r2SCAN meta-GGA run on Cr3GaN (space group P-4m2) finished: E above hull = 41 meV atom⁻¹, crystal binding energy relative to isolated atoms = 3.97 eV atom⁻¹, density of states at the Fermi level = 0.48 per eV per atom, Sommerfeld parameter γ from the bare DOS at EF = 5.70 mJ/(mol K²), ρ = 6.35 g/cm³
r2SCAN meta-GGA run on CuAuO2 (space group No. 166) finished: E above hull = 0.0 meV atom⁻¹, crystal binding energy relative to isolated atoms = 3.74 eV atom⁻¹, density of states at the Fermi level = 0.18 per eV per atom, Sommerfeld parameter γ from the bare DOS at EF = 1.72 mJ/(mol K²), ρ = 10.37 g/cm³, energy of formation including the spin-orbit interaction = -0.493 eV atom⁻¹
r2SCAN meta-GGA run on CoNi4 (space group R-3m) finished: E above hull = 14 meV atom⁻¹, crystal binding energy relative to isolated atoms = 4.66 eV atom⁻¹, density of states at the Fermi level = 1.17 per eV per atom, Sommerfeld parameter γ from the bare DOS at EF = 13.85 mJ/(mol K²), ρ = 9.24 g/cm³
r2SCAN meta-GGA run on La2Ag3Zn2 (space group No. 63) finished: E above hull = 52 meV atom⁻¹, crystal binding energy relative to isolated atoms = 3.05 eV atom⁻¹, density of states at the Fermi level = 0.71 per eV per atom, Sommerfeld parameter γ from the bare DOS at EF = 11.69 mJ/(mol K²), ρ = 7.53 g/cm³